Simulation summary

Crystal  Symmetry  Functional  Volume of the conventional unit cell [Å³]  Number of atoms in the cell  Volume per atom [Å³]
Ca2WAl  Pmma  r2SCAN  2335  80  29.19